DFT results

ZrHfSi₂ [P2₁/m] by WC → unit cell volume 136.8 Å³, number of formula units Z 2
FeVO₄ [Imma] by r²SCAN+U → unit cell volume 251.3 Å³, number of formula units Z 4
PbCrO₄ [P2₁/c] by DFT-PBEsol → volume of the unit cell (Z = 4) 347.8 Å³
NdMg3 [R-3m] by DFT-PBE → unit cell volume (hexagonal axes, 48 atoms) 1277 Å³, volume per atom 26.60 Å³
PtAuAg₂ [P6̄m2] by DFT-PBEsol → unit cell volume 65.08 Å³, number of formula units Z 1
HfSc3Ta4Ga4 [I4mm] by SevenNet-0 (machine-learned potential) → cell volume (24 atoms) 462.3 Å³, volume per atom 19.26 Å³
Rb₂NaScBr₆ [Fm3̄m] by r²SCAN+rVV10 → volume of the unit cell (Z = 4) 1287 Å³
InGa₅P₃Sb₃ [P3m1] by DFT-PBEsol → cell volume 300.7 Å³, number of atoms in the cell 12, volume per atom 25.06 Å³
PtAu [P63/mmc] by EAM (force field) → unit cell volume (4 atoms) 63.84 Å³
Ta₃O₇F [Cmmm] by DFT (r2SCAN) → cell volume 312.0 Å³, number of formula units Z 2
Y₆GeTe₃Se₂ [C2/m] by PET-MAD-S 1.6 (machine-learned potential) → unit cell volume 645.8 Å³, number of formula units Z 2
ScAgIn [Pm] by hybrid DFT (HSE06) → unit cell volume 63.34 Å³, number of atoms in the cell 3, volume per atom 21.11 Å³
defect chalcopyrite ZnGa₂Se₄ by PET-OMat-S+D3(BJ) (machine-learned potential) → volume of the unit cell 332.7 Å³, number of formula units Z 2
RhZr₂N₂ [I4/mmm] by DFT (r2SCAN) → unit-cell volume (10 atoms) 126.2 Å³, volume per atom 12.62 Å³
Hf₃ZrCP₃ [Amm2] by PET-OMAD-S (machine-learned potential) → unit cell volume (16 atoms) 259.7 Å³
Hf₃ZrO₈ [Cmmm] by PET-OMat-S (machine-learned potential) → conventional cell volume 262.6 Å³, number of formula units Z 2